Computed values

crystal, symmetry, theory, remark, result
rhombohedral MoW3Se12, "R-3, no. 148", GFN1-xTB (tight binding), -, conventional cell volume (hexagonal axes) 994.5 Å³; number of formula units Z 3
BaHfO2S, P4/mmm, CHGNet 0.3.0 (machine-learned potential), -, unit cell volume (Z = 1) 91.90 Å³
Ga3AlAs4, P3m1, PET-OMAD-S (machine-learned potential), -, conventional cell volume 182.2 Å³; number of atoms in the cell 8; volume per atom 22.77 Å³
cubic iron thiochromite, "Fd-3m, no. 227", SevenNet-l3i5 (machine-learned potential), not the ground state, unit cell volume (56 atoms) 924.6 Å³
monoclinic Ga2Al2B2AsP5, "C2, no. 5", HSE06, -, unit-cell volume 420.7 Å³; number of atoms in the cell 24
trigonal KBiTeO6, "P312, no. 149", r²SCAN, -, unit cell volume 150.6 Å³; number of atoms in the cell 9
tetragonal WNi2, "I4/mmm, no. 139", PBEsol, -, unit-cell volume 72.42 Å³; number of formula units Z 2; volume per atom 12.07 Å³
orthorhombic La4As3Se, "Cmmm, no. 65", r²SCAN, -, unit cell volume (16 atoms) 471.0 Å³; volume per atom 29.44 Å³
trigonal Bi2Ge2Te5, "P3m1, no. 156", vdW-DF-cx, -, cell volume V 274.5 Å³; number of formula units Z 1; volume per atom 30.50 Å³
orthorhombic Ca2Mn3O5, "Cmmm, no. 65", PBE+U, -, unit cell volume 271.0 Å³; number of atoms in the cell 20
orthorhombic Au5In3, "Cmcm, no. 63", r²SCAN, -, volume of the conventional unit cell (Z = 4) 652.8 Å³; volume per atom 20.40 Å³
Ta3MoN4, P-6m2, PBEsol, -, volume of the conventional unit cell 83.58 Å³; number of atoms in the cell 8; volume per atom 10.45 Å³
monoclinic HfSnGe4Si2O16, "Cm, no. 8", r²SCAN, -, unit cell volume 463.4 Å³; number of atoms in the cell 48
hexagonal NbAlCo, "P63/mmc, no. 194", PBEsol, -, volume of the unit cell 83.57 Å³; number of atoms in the cell 6; volume per atom 13.93 Å³
Rb3VO2S2, Fmm2, r2SCAN+rVV10, -, volume of the unit cell (Z = 4) 834.6 Å³
monoclinic Ta2VFeCo2, "C2/m, no. 12", HSE06, -, volume of the unit cell 154.0 Å³; number of atoms in the cell 12; volume per atom 12.84 Å³
W3Tc7CoSi5, R3m, r²SCAN, -, "unit cell volume (hexagonal axes, 48 atoms) 647.0 Å³"
orthorhombic Mg3VS4, "Cmmm, no. 65", r²SCAN, -, cell volume V (16 atoms) 275.7 Å³
tetragonal Ac2SnTe, "I41/amd, no. 141", r2SCAN+rVV10, -, unit cell volume (Z = 4) 621.4 Å³
monoclinic YZrF7, "P21, no. 4", r²SCAN, -, conventional cell volume 278.8 Å³; number of formula units Z 2
HfGe3O8, C2/m, PBE, -, volume of the unit cell (24 atoms) 252.9 Å³
Pd6In3HfGa2, Cmmm, PBEsol, -, cell volume V 391.6 Å³; number of formula units Z 2; volume per atom 16.32 Å³
cubic MoRuSi, "F-43m, no. 216", LDA, -, conventional cell volume 186.7 Å³; number of formula units Z 4; volume per atom 15.55 Å³
GdScO3, Pnma, PBE, -, cell volume (20 atoms) 256.0 Å³
orthorhombic zinc metatitanate, "Cmc21, no. 36", SOGGA, -, cell volume (20 atoms) 208.8 Å³
monoclinic Po3AsP, "P2/c, no. 13", SCAN+rVV10, -, unit cell volume (Z = 4) 565.1 Å³
tetragonal Fe2Co3, "I4/mmm, no. 139", PET-OMat-S (machine-learned potential), -, cell volume V (10 atoms) 113.7 Å³; volume per atom 11.37 Å³
RbPaO3, Pm-3m, r²SCAN, -, unit-cell volume 84.15 Å³; number of formula units Z 1; volume per atom 16.83 Å³
ThRu2Ge2, I4/mmm, r2SCAN+rVV10, -, cell volume V (10 atoms) 181.0 Å³; volume per atom 18.10 Å³
MoNbCN, R3m, vdW-DF, -, unit-cell volume (hexagonal axes) 135.6 Å³; number of formula units Z 3; volume per atom 11.30 Å³
orthorhombic CdZn5, "Cmmm, no. 65", PBEsol, -, unit cell volume (Z = 2) 183.8 Å³
PtAg8, I4/mmm, GFN1-xTB (tight binding), -, cell volume V (Z = 2) 335.2 Å³